Calculated properties

Task: estimate the r²SCAN result for Zr2Se3 (C2/m).
Answer: total spin moment per formula unit 0.00 μB

Q: What does r²SCAN give for NiPdCuAu (I-4m2)?
A: The total spin moment per formula unit is 1.0 μB.